Computed values

- Ba2CrRuO6 [Fm-3m], start: r²SCAN: spin-polarised G0W0 from r2SCAN margin from the conduction edge up to the lowest empty d level by G0W0 from r2SCAN 0.00 eV
- MnSi2O5 [C2/c], start: r²SCAN: spin-polarised G0W0 from r2SCAN margin from the conduction edge up to the lowest empty d level by G0W0 from r2SCAN 0.00 eV
- monoclinic sodium nickel oxide, start: r²SCAN: spin-polarised G0W0 from r2SCAN margin from the conduction edge up to the lowest empty d level by G0W0 from r2SCAN 0.00 eV
- FeCrF6 [R-3], start: r²SCAN: spin-polarised G0W0 from r2SCAN margin from the conduction edge up to the lowest empty d level by G0W0 from r2SCAN 0.00 eV